LaCuO₂ (C2/m, monoclinic) | LDA | unit cell volume: 138.2 Å³ | number of formula units Z: 2
CrFeNi2B4 (Pmm2) | r2SCAN | unit cell volume (Z = 1): 64.40 Å³
V₅SnN₆ (C2/m, monoclinic) | PET-OMat-S (machine-learned potential) | volume of the unit cell: 229.9 Å³ | number of formula units Z: 2 | volume per atom: 9.579 Å³
tetragonal ZrO₂ | LDA | volume of the unit cell: 64.12 Å³ | number of formula units Z: 2
KTiW₃Si₈N₁₆ (P-6m2, hexagonal) | r2SCAN | cell volume: 351.5 Å³ | number of atoms in the cell: 29
V₆MnCo (Cmmm, orthorhombic) | PET-OMat-S (machine-learned potential) | unit cell volume: 599.3 Å³ | number of formula units Z: 6
Y3AgAl3Si2 (P-62m) | r2SCAN | cell volume (9 atoms): 178.9 Å³
K₂SnCl₂I₄ (C2/m, monoclinic) | r2SCAN | unit cell volume (Z = 2): 682.4 Å³